## tetragonal Gd2VO8P (I-4m2)
r2SCAN results
unit cell volume: 314.9 Å³
number of atoms in the cell: 24
volume per atom: 13.12 Å³

## Al (Fm-3m)
WC results
unit cell volume (4 atoms): 65.48 Å³

## orthorhombic ordered Sc2FeIn0.5Al0.5 (Pmmm)
MACE-MPA-0 (machine-learned potential) results
unit cell volume: 145.2 Å³
number of atoms in the cell: 8
volume per atom: 18.14 Å³

## W2Nb (Cmcm)
r2SCAN results
cell volume V: 198.0 Å³
number of atoms in the cell: 12
volume per atom: 16.50 Å³

## hexagonal RuSe2 (P63/mmc)
optB88-vdW results
unit cell volume: 127.4 Å³
number of atoms in the cell: 6

## A15 IrMo3
r2SCAN results
unit-cell volume: 123.1 Å³
number of atoms in the cell: 8

## cubic Fe3Ta (Pm-3m)
PBEsol results
conventional cell volume (Z = 1): 47.70 Å³
volume per atom: 11.93 Å³

## beta-Cu2HgI4 (I-42m)
HSE06 results
unit cell volume: 481.5 Å³
number of atoms in the cell: 14